U2Co2Al [P4/mbm, #127] by r²SCAN → mean atomic volume 17.2 Å³ per atom
Ba2BiScTi2O9 [Cmmm] by r²SCAN → E_hull 87 meV/atom, cohesive energy of the solid 6.06 eV per atom, density 6.60 g cm⁻³, spin-orbit-corrected formation energy per atom -3.010 eV per atom
Al2O3, migration of the phosphorus interstitial, θ-phase, 5+ charge state by RPA+ on HSE06's orbitals (remark: r2SCAN's barrier changed by +0.41 eV from the smaller supercell to the larger, so it may not be converged in the cell's size; In r2SCAN a form with the displaced host atom further from the guest, or the host further rearranged, lies up to 0.6 eV below the lowest compact form; r2SCAN's value in the smaller cell, where this and the later corrections are taken, differs from the larger cell's by 0.35 eV; this method missed its lab check) → energy barrier to migration along [0 1 0] 3.00 eV
YHfPd2 [P4/mmm] by r²SCAN → electric field gradient V_zz at Pd -5.89 ×10²¹ V/m², η of the EFG at Pd 0.00, magnitude of the Pd quadrupole coupling constant 94.0 MHz, highest Pd NQR frequency 28.2 MHz
BaCu(CO3)F2 [Pbcm] by r²SCAN → one-dimensional rms displacement of Ba atoms at 298 K 0.095 Å, one-dimensional rms displacement of Cu atoms at 298 K 0.088 Å, one-dimensional rms displacement of C atoms at 298 K 0.083 Å, one-dimensional rms displacement of O atoms at 298 K 0.099 Å, one-dimensional rms displacement of F atoms at 298 K 0.124 Å
YRh2Bi2 [Pmmn, #59] by r²SCAN → DOS at the Fermi level 0.53 per eV per atom
ZnBe2Se3 [Cc, #9] by r²SCAN → average partial charge on zinc by Bader partitioning 0.82 e, average partial charge on beryllium by Bader partitioning 1.64 e, average partial charge on selenium by Bader partitioning -1.36 e
Ba3AlF9 [Pnma, #62], point defect Al_i by r²SCAN with HSE06 band edges (remark: further charges may be stable) → transition level (3+/0) above E_v 6.33 eV, transition level (3+/0) below E_c 2.62 eV, acceptor level (0/-) above E_v 7.17 eV, acceptor level (0/-) below E_c 1.78 eV, double acceptor level (-/2-) above E_v 7.26 eV, double acceptor level (-/2-) below E_c 1.69 eV
Ti4Fe [I4/mmm, #139] by r²SCAN → largest spin magnetic moment in an atom-centered sphere 0.38 μ_B
CaCo2As2 [I4/mmm, #139] by r²SCAN+SOC → m_L(Co) with spins along the c direction 0.032 μ_B
Fe4Ni3Mn [Pmmm, #47] by HSE (remark: doubtful: it relaxed to a cell whose proportions differ from the given one's by over 8%) → theoretical band-gap energy 0.00 eV
Rh3Ni2 [C2/m, #12] by r²SCAN → lattice constant a 8.144 Å, unit-cell parameter b 3.680 Å, c lattice constant 5.772 Å, density 11.33 g cm⁻³, average nearest-neighbor distance 2.560 Å, β (conventional cell) 133.7 deg